At the PET-OMat-S (machine-learned potential) level, TaCrN2 in P4/mmm shows a unit cell volume (4 atoms) of 39.75 Å³ and a volume per atom of 9.937 Å³.

At the r²SCAN+U level, FeO$_6$Si$_2$ in C2/c, No. 15 shows a unit-cell volume (72 atoms) of 885.6 Å³.

According to r²SCAN+rVV10, NaAg3ZrS4 in P-43m has a unit cell volume (9 atoms) of 223.0 Å³.

At the PBE level, Nowotny–Juza lithium zinc phosphide shows a cell volume V (12 atoms) of 189.8 Å³.

At the r²SCAN level, As$_2$BaCoIr in P4/nmm, No. 129 shows a unit cell volume of 206.4 Å³ and a number of formula units Z of 2.

According to r²SCAN+rVV10, Bi$_3$TeY$_4$ in I4/mmm, No. 139 has a unit cell volume (16 atoms) of 490.9 Å³.

At the rVV10 level, rhombohedral Bi2Se3 in R-3m shows a unit cell volume (hexagonal axes) of 451.8 Å³, a number of atoms in the cell of 15 and a volume per atom of 30.12 Å³.

According to MACE-MPA-0 (machine-learned potential), Ge$_4$N$_8$SiSn in Pm, No. 6 has a unit cell volume of 182.4 Å³ and a number of formula units Z of 1.

At the rMS-RPBEl level, CaF$_6$HgRb$_2$ in Fm$\bar{3}$m, No. 225 shows a cell volume (Z = 4) of 794.6 Å³.

At the PBEsol level, AsLa$_2$Te in R$\bar{3}$m, No. 166 shows a unit-cell volume (hexagonal axes) of 366.4 Å³, a number of atoms in the cell of 12 and a volume per atom of 30.53 Å³.

At the r²SCAN level, rutile-type ferrous fluoride shows a unit-cell volume (Z = 2) of 72.06 Å³ and a volume per atom of 12.01 Å³.

According to r²SCAN+rVV10, Na3TaO4 in P2/c has a unit cell volume of 189.8 Å³ and a number of formula units Z of 2.

According to HSE06, strontium lutetium oxide (SrLu$_2$O$_4$) in Pnma, No. 62 has a unit cell volume (28 atoms) of 392.0 Å³ and a volume per atom of 14.00 Å³.

According to WC, dinickel germanide (Ni$_2$Ge) in Pnma, No. 62 has a unit cell volume (12 atoms) of 139.6 Å³.

According to PBE, gamma-TeO2 in P212121 has a unit cell volume (Z = 4) of 201.8 Å³.

According to r²SCAN+U, o-dysprosium manganite has a cell volume of 226.4 Å³, a number of formula units Z of 4 and a volume per atom of 11.32 Å³.

According to PBE0, HgSe in Cmc21 has a unit-cell volume (Z = 4) of 235.5 Å³.

At the HSEsol level, OS$_6$Te$_{23}$Zn$_{30}$ in P1, No. 1 shows a unit-cell volume (60 atoms) of 1517 Å³ and a volume per atom of 25.28 Å³.

According to PET-OMat-S (machine-learned potential), Cs4NiO4 in C2/m (remark: doubtful: it relaxed to a cell whose proportions differ from the given one's by over 8%) has a unit cell volume (Z = 2) of 467.6 Å³.

According to r²SCAN, paolovite (Pd$_2$Sn) has a unit cell volume (12 atoms) of 201.7 Å³ and a volume per atom of 16.81 Å³.

According to PBEsol, PtPd8As2 in C2/m has a unit-cell volume of 327.1 Å³ and a number of formula units Z of 2.

According to PBE, HoAu in Pm-3m has a cell volume of 46.00 Å³ and a number of formula units Z of 1.

At the r²SCAN level, Mg$_2$SSe in Fmm2, No. 42 shows a unit-cell volume of 975.4 Å³ and a number of formula units Z of 8.

According to MACE-MPA-0 (machine-learned potential), GeGaInSe4 in I-4m2 has a unit cell volume (14 atoms) of 346.0 Å³.

According to r²SCAN, CaCoRuSi2 in I-4m2 has a unit cell volume of 159.0 Å³, a number of atoms in the cell of 10 and a volume per atom of 15.90 Å³.

According to LDA, ordered Mg$_{0.2}$Hg$_{0.8}$Se$_{0.4}$Te$_{0.6}$ in I$\bar{4}$m2, No. 119 has a conventional cell volume (20 atoms) of 608.4 Å³.

According to r²SCAN, Pd$_2$PtTi in P4/mmm, No. 123 has a unit cell volume (Z = 1) of 59.38 Å³.

According to PET-OMAD-S (machine-learned potential), P$_4$Ru$_6$Y in P$\bar{6}$m2, No. 187 has a unit cell volume of 150.6 Å³ and a number of formula units Z of 1.

According to r²SCAN, tetragonal perovskite barium titanium oxide has a cell volume V of 64.90 Å³ and a number of atoms in the cell of 5.

According to r²SCAN, IrRbS$_2$ in R$\bar{3}$m, No. 166 has a unit cell volume (hexagonal axes) of 252.8 Å³, a number of atoms in the cell of 12 and a volume per atom of 21.07 Å³.

According to r²SCAN+D3(BJ), Br$_4$Fe in I$\bar{4}$2m, No. 121 has a volume of the unit cell (10 atoms) of 301.7 Å³.

At the r²SCANh level, distorted antiperovskite AsCa$_3$N shows a unit cell volume of 426.6 Å³ and a number of atoms in the cell of 20.